Calculated properties

Compound  Space group  Case  Theory  Result
Y3CuGa3Ge2  P-62m, #189  -  r2SCAN  interband part of Im ε(ω) at a photon energy of 0.5 eV 29; interband part of Im ε(ω) at a photon energy of 0.75 eV 21; interband part of Im ε(ω) at a photon energy of 1 eV 36; interband part of Im ε(ω) at a photon energy of 1.25 eV 39; interband part of Im ε(ω) at a photon energy of 1.5 eV 33; interband part of Im ε(ω) at a photon energy of 2 eV 21
AgBiS2  R-3m, #166  bismuth vacancy (V_Bi), in the growth environment that most promotes this defect  r2SCAN with HSE06 band edges  E_form at the VBM (q = +1) 0.94 eV; E_form at the VBM (q = -1) 1.82 eV; E_form at the VBM (q = -3) 1.89 eV
SrGa6  P4/mmm, #123  -  LDA  electronic density of states near the Fermi level (within about 0.2 eV) 0.335 states/eV per atom
GdYb2VO6  C2/m, #12  -  r2SCAN+U  plasma frequency ω_p 0.38 eV; √⟨v_F²⟩ 0.21 ×10⁵ m/s; figure of merit ρ_0λ 85.0 ×10⁻¹⁶ Ω m²; minimum unscreened plasma frequency 0.24 eV; largest principal value of ω_p 0.46 eV; product of resistivity and electron mean free path along the most favourable axis 62.2 ×10⁻¹⁶ Ω m²
C15H18N4O2  P-1  -  r2SCAN+rVV10  hull distance 174 meV per atom; energy of cohesion 4.84 eV/atom; ρ 1.40 g/cm3
SrSe3  Aea2, #41  -  r2SCAN+rVV10  mean atomic volume 28.3 Å³ per atom
ordered Sn0.5Ge0.5O2  Cmmm, #65  neutral germanium vacancy (V_Ge), germanium-rich environment  r2SCAN  formation energy 11.14 eV
Sc3Co7B2  R-3m, #166  -  r2SCAN  shear modulus μ 69.3 GPa; tensile modulus 182 GPa; Poisson's ratio ν 0.31; ρ 6.58 g/cm3; B 163 GPa; universal elastic anisotropy index 0.18